Simulation summary

NiCuZn (P4mm) by r2SCAN meta-GGA -> unit cell volume 69.42 Å³, number of atoms in the cell 6, volume per atom 11.57 Å³